LDA predicts that cubic Al6La (Pm-3m) has a volume of the unit cell (Z = 1) of 211.7 Å³ and a volume per atom of 30.24 Å³.

GGA-PBEsol predicts that orthorhombic B4W3 (Immm) has a volume of the unit cell of 133.9 Å³ and a number of atoms in the cell of 14.

GGA-PBEsol gives AgMnInTe3 (P1) a volume of the unit cell (Z = 1) of 189.5 Å³.

r²SCAN gives orthorhombic LiS2Sb (Pna2_1) a volume of the unit cell (16 atoms) of 336.2 Å³.

r²SCAN predicts that monoclinic NbO4Sb (P2_1/c) has a volume of the unit cell of 336.3 Å³, a number of formula units Z of 4 and a volume per atom of 14.01 Å³.

AM05 gives AuCu3-type Ga3Sc a volume of the unit cell (Z = 1) of 66.31 Å³.

r²SCAN gives tetragonal Cu2Ge2Sr (I4/mmm) a volume of the unit cell of 184.2 Å³ and a number of atoms in the cell of 10.

r2SCAN+U gives monoclinic vanadium dioxide (VO2) (Cm) a volume of the unit cell of 173.9 Å³ and a number of atoms in the cell of 18.